Calculated properties

crystal	symmetry	case	functional	remark	result
LN-type zinc metastannate	-	Cl substitutional on O	r2SCAN with HSE06 band edges	further charges may be stable	(0/1+) CTL above the VBM 3.13 eV; (0/1+) CTL below the CBM 0.01 eV
LuAP (LuAlO3)	Pnma	-	hybrid DFT (HSE06)	-	calculated E_gap 7.8 eV
Rb4U3SnO12	Im-3m	-	DFT (r2SCAN)	-	DOS effective mass md* of the conduction band 21 m0; effective DOS Nc (T = 300 K) 2.4e+21 cm^-3; gap to the next-higher conduction band 0.00 eV; effective mass (holes) 43 m0; hole DOS effective mass 13 m0; Nv at 300 K 1.1e+21 cm^-3
Y3FeAl3Ge2	P-62m	-	DFT (r2SCAN)	-	electron occupation of the 4d subshell per yttrium atom 2.2; Y 4d-band center vs. EF (occupied states) -2.42 eV; electron occupation of the 3d subshell per iron atom 6.9; Fe 3d-band center vs. EF (occupied states) -1.94 eV; electron occupation of the 3p subshell per aluminum atom 2.2; Al 3p-band center vs. EF (occupied states) -3.15 eV
BaSbO2Cl	Cmcm	-	DFT (r2SCAN)	-	highest LO frequency of the IR-active modes 621 1/cm
Sn3Ge6Si5	R3m	-	PET-MAD-S 1.6 (machine-learned potential)	-	formation enthalpy 0.1 eV atom⁻¹
Ba4TiSb4	P42/nmc	vacancy on the Sb sublattice	r2SCAN+rVV10 with HSE06 band edges	-	E_ZPL (electron capture, initial charge +2) 0.58 eV; reorganization energy for electron capture by the q = +2 defect 0.18 eV; average phonon energy for electron capture in charge state +2 14 meV; lower bound on the electron–phonon coupling strength (Huang–Rhys S) for electron capture at defect charge +2 12.7; classical electron capture barrier for charge state +2 0.23 eV; PL peak position for radiative electron capture by the +2 charge state 0.41 eV
Y4RuIn3	P4/mmm	-	DFT (r2SCAN)	-	formation enthalpy -0.6 eV atom⁻¹
Cu3Ag	P4/mmm	Ta at infinite dilution	DFT (r2SCAN)	it replaces Cu; with a chemical potential of 0.0 eV for the replaced atom	heat of solution with respect to the pure elemental solute 1.05 eV
Sc5Sn3Si	P63/mcm	-	DFT (r2SCAN)	-	formation enthalpy -0.8 eV atom⁻¹
Nb2MoO8	Cmm2	+2% equibiaxial strain in (001)	DFT (r2SCAN)	-	volume 14 A^3/atom
Zr3CoAl3Ge2	P-62m	-	r2SCAN + SOC	-	μ_orb of Co (spins ∥ c) 0.039 μ_B; m_orb(Co) for M ∥ a 0.050 μ_B